Simulation summary

| compound | symmetry | case | theory | remark | result | experiment |
|---|---|---|---|---|---|---|
| Ba2PtPd | P2_1/m | (100) surface, film thickness 17.1 Å | DFT-HSE06 | doubtful | workfunction 2.5 eV | - |
| K2PdBr4 | P4/mmm | - | r²SCAN+rVV10 | - | distance to the convex hull 0.0 meV/atom; cohesion energy 3.07 eV atom⁻¹; theoretical density 3.67 g/cm³ | density = 3.559 g/cm³ |
| PbPo | Fm-3m | (100) surface | r²SCAN+rVV10 | - | surface ionization energy 4.6 eV | - |
| LaPt4Au | F-43m | - | DFT-r2SCAN | - | principal component of the electric field gradient at the lanthanum site 0.00 ×10²¹ V/m² | - |
| Rb2PbRh3F12 | R-3m | - | DFT-r2SCAN | - | site-resolved magnetic moment (Rh) 0.25 μB | - |
| C30H20Cd3N14S12 | P-1 | - | r²SCAN+rVV10 | - | electron band mass 42.00 mₑ | - |
| Cs3La3CeS8 | R-3m | - | DFT-r2SCAN | - | r2SCAN band gap before spin-orbit correction 1.50 eV | - |
| Sc2ZnC | P6_3/mmc | - | PET-OMat-S (machine-learned potential) | - | lowest optical-branch frequency at the BZ center (negative for an imaginary mode) 46.59 cm-1 | - |
| Sc3SiS2 | Immm | - | DFT-HSE06 | - | computed E_g 0.0 eV | - |
| FrMnFeF6 | Imma | - | r²SCAN+U | - | distance to the convex hull 0.0 meV/atom; theoretical density 4.93 g/cm³; formation energy with SOC -2.889 eV atom⁻¹ | - |
| a-Si31.5Ca12.2O18.6N37.7 | - | - | r²SCAN with HSE06's shift | a learned potential made the glass | computed Tauc gap energy E_T 4.651 eV; RI at 633 nm 1.908 | - |
| C12H20CuN12Na2O18 | P-1 | - | r²SCAN+rVV10 | - | center-to-center distance between adjacent layers in the bulk 5.23 angstrom; shortest interatomic distance between layers 1.70 angstrom | - |
| Zn4Zr3TiN8 | P3m1 | (02-21) surface | DFT-r2SCAN | - | E_surf 1.4 J/m2 | - |
| ScNb3O6 | P6_322 | - | TASK | - | computed E_g,dir^TASK − E_g,fund^TASK 0.00 eV | - |
| InGaAlN3 | Cm | - | SevenNet-0 (machine-learned potential) | - | lowest optical-branch frequency at the BZ center (negative for an imaginary mode) 134.6 cm-1 | - |
| TaNb14Rh | P4/mmm | neutral niobium monovacancy (site 1 of 5), cell size N_atoms = 32 | r²SCAN+rVV10 | - | DOS near E_F (about ±0.4 eV) 1.099 states/eV per atom | - |